Al5P3Sb2 (R3m); HISS+SOC; conventional cell volume (hexagonal axes): 706.4 Å³; number of formula units Z: 3; volume per atom: 23.55 Å³
Cd2HgZn2Se5 (Cm); PET-OMAD-S (machine-learned potential); conventional cell volume: 515.5 Å³; number of formula units Z: 2
Ba3SrCu4Sb4 (C2/m); SevenNet-l3i5 (machine-learned potential); conventional cell volume: 691.7 Å³; number of formula units Z: 2
Si2GeO6 (C2); MACE-MPA-0 (machine-learned potential); conventional cell volume: 244.8 Å³; number of atoms in the cell: 18; volume per atom: 13.60 Å³
Li2TlSbF6 (R3); rev-vdW-DF2; conventional cell volume (hexagonal axes): 507.3 Å³; number of formula units Z: 3; volume per atom: 16.91 Å³
HfTa3Si2 (Fmm2); DFT (PBEsol); conventional cell volume (Z = 4): 391.2 Å³; volume per atom: 16.30 Å³
Si2GeC (Ama2); DFT (PBE); conventional cell volume (16 atoms): 250.9 Å³; volume per atom: 15.68 Å³
PdSn2 (Fm-3m); DFT (PBEsol); conventional cell volume (Z = 4): 269.0 Å³